Computed values

C6H8Cl2N4 (C2/c)
functional: r2SCAN+rVV10
E_f: -0.18 eV/atom

Mg6PtAg3 (P21/m)
functional: r2SCAN
E_f: -0.33 eV/atom

monoclinic AlBr3 (P2_1/c)
functional: PET-OMat (a learned potential that was trained on PBE), at its own relaxed structure and not DFT's
E_f: -1.13 eV/atom
lab value: formation enthalpy = -1.32 eV/atom (298 K)

triclinic Ca4TiSn3Si4O20 (P-1)
functional: r2SCAN
E_f: -2.89 eV/atom

trigonal Ni9Cu3O (P-31m)
functional: r2SCAN
E_f: -0.07 eV/atom

Cu2CdIn2Se5 (Cm)
functional: HSE06
E_f: -0.61 eV/atom

tetragonal LaPtSn2Si (I4mm)
functional: MS1
E_f: -0.72 eV/atom

orthorhombic CaTiSb3 (Pbcm)
functional: r2SCAN+rVV10
E_f: -0.67 eV/atom

trigonal SrOs2O6 (P-31m)
functional: BEEF-vdW
E_f: -1.48 eV/atom

hexagonal La2PtCuGe2 (P-6m2)
functional: HSE06
E_f: -0.98 eV/atom

MgCdZnSe3 (P63mc)
functional: r2SCAN
E_f: -1.00 eV/atom

monoclinic ordered Pb2BeS1.5Se1.5 (C2/m)
functional: r2SCAN
E_f: -0.62 eV/atom

hexagonal Mo2AlN (P6_3/mmc)
functional: vdW-DF-cx
remark: doubtful: it includes the strain energy of another functional's geometry
E_f: -0.41 eV/atom

tetragonal Zr4TaC4 (I4/m)
functional: PBEsol
E_f: -0.82 eV/atom

monoclinic CsMg2Cl5 (C2)
functional: PET-OMat-S (machine-learned potential)
E_f: -2.04 eV/atom

Tl2Mn2SnS6 (C2/m)
functional: r2SCAN
E_f: -0.67 eV/atom

rhombohedral CaLa2Y2 (R-3m)
functional: r2SCAN
E_f: 0.03 eV/atom

tetragonal Cs2TlNiOF5 (I4mm)
functional: r2SCAN+U
E_f: -2.24 eV/atom

tetragonal V2PtNi3 (P4/mmm)
functional: PET-OMat-S (machine-learned potential)
E_f: -0.16 eV/atom

Pt2Mg3Ag3 (R-3m), 1 + 1 superlattice
functional: HSE06
E_f: -0.39 eV/atom

orthorhombic V6Cr5Ga (Immm)
functional: r2SCAN
E_f: -0.03 eV/atom

rhombohedral Nb3TaTiMo2 (R3m), 1 + 1 superlattice
functional: PBEsol
E_f: -0.08 eV/atom

orthorhombic Ag12Ga3Au (Fmm2)
functional: PET-MAD-S 1.6 (machine-learned potential)
E_f: 0.00 eV/atom

trigonal MgHfN2 (P3m1)
functional: SCAN+rVV10
E_f: -1.68 eV/atom